Calculated properties

Calculations on cubic SrTiO₃ (space group Pm3̄m, #221) with LAK yield a conventional cell volume (5 atoms) of 61.29 Å³.

Calculations on NaGaO2 (space group R-3m) with r2SCAN yield a unit-cell volume (hexagonal axes) of 122.4 Å³ and a number of atoms in the cell of 12.

Calculations on Zr₃Ni₇As₄ (space group C2/m, #12) with r2SCAN yield a unit cell volume of 389.2 Å³ and a number of atoms in the cell of 28.

Calculations on Cr₆AuGe₄ (space group R3̄m, #166) with PBE yield a unit cell volume (hexagonal axes, 33 atoms) of 458.4 Å³.

With r2SCAN+rVV10, we obtain for BaSrI₄ (space group P4/mmm, #123) a unit cell volume of 266.9 Å³ and a number of formula units Z of 1.

Calculations on RbCuPdF₅ (space group Imma, #74) with r2SCAN+U yield a unit-cell volume (Z = 4) of 496.6 Å³.

With r2SCAN, we obtain for Mg3ZnS3Te (space group Pmm2) a unit cell volume of 192.8 Å³, a number of formula units Z of 1 and a volume per atom of 24.10 Å³.

Calculations on CsLiSnSe₂ (space group Pnma, #62) with r2SCAN+rVV10 yield a unit cell volume (Z = 4) of 626.8 Å³ and a volume per atom of 31.34 Å³.